First-principles data

Formula; Space group; Method; Index of refraction at 589 nm almost perpendicular to the ab-plane; RI at 589 nm (along b); Index of refraction at 4° to the a-axis for a wavelength of 589 nm
Na2ThGeSe4; P2/m; r2SCAN+rVV10 shifted to the HSE06 gap; 2.74; 3.16; 3.21